## xenotime YPO₄
optB88-vdW results
cell volume: 289.1 Å³
number of atoms in the cell: 24

## LiZrCuP₂ (lithium zirconium copper phosphide) (#156)
PBE results
cell volume: 79.55 Å³
number of atoms in the cell: 5
volume per atom: 15.91 Å³

## Ga₂TeSe₄ (#87)
CAM-B3LYP results
cell volume: 403.6 Å³
number of atoms in the cell: 14
volume per atom: 28.83 Å³

## Y2MgCu2 (P4/mbm)
r²SCAN results
cell volume (10 atoms): 215.6 Å³

## K₂NaPdF₆ (potassium sodium palladium fluoride) (#139)
r²SCAN results
cell volume: 298.4 Å³
number of formula units Z: 2
volume per atom: 14.92 Å³

## defect chalcopyrite CdAl2Se4 (I-4)
vdW-DF3-opt2 results
cell volume: 360.0 Å³
number of atoms in the cell: 14

## InSbS (Cm)
SevenNet-l3i5+D3(BJ) (machine-learned potential) results
cell volume: 323.7 Å³
number of formula units Z: 4

## BaTlO₆I (#149)
r²SCAN results
cell volume (Z = 1): 150.8 Å³
volume per atom: 16.76 Å³

## MoN (molybdenum nitride) (#194)
r2SCAN+D3(BJ) results
cell volume (Z = 4): 79.10 Å³

## L10 FeNi (P4/mmm)
PBEsol results
cell volume (2 atoms): 21.50 Å³
volume per atom: 10.75 Å³

## Li₄Fe₃NiO₈ (lithium iron nickel oxide) (#166)
PBEsol results
cell volume (hexagonal axes): 387.6 Å³
number of formula units Z: 3

## KCuTe (potassium copper telluride) (#194)
r2SCAN+rVV10 results
cell volume: 167.6 Å³
number of formula units Z: 2